Formula  Space group  Theory  Result
RhPtIn₂  P4/mmm  r²SCAN  electron occupation of the 4d subshell per rhodium atom 8.5; rhodium 4d band centre (filled states only, Fermi level at zero) -2.54 eV; electron occupation of the 5d subshell per platinum atom 9.1; platinum 5d band centre (filled states only, Fermi level at zero) -3.79 eV; electron occupation of the 5s subshell per indium atom 1.0; indium 5s band centre (filled states only, Fermi level at zero) -7.28 eV
SrPd₂P₄  Fddd  r²SCAN  electron occupation of the 4d subshell per palladium atom 9.2; palladium 4d band centre (filled states only, Fermi level at zero) -3.77 eV; electron occupation of the 3p subshell per phosphorus atom 3.6; phosphorus 3p band centre (filled states only, Fermi level at zero) -4.66 eV